crystal	symmetry	method	total magnetic moment [μB/formula unit]
trigonal (NH4)6K3Mg7Ru2F27	P-3	HSE	0.00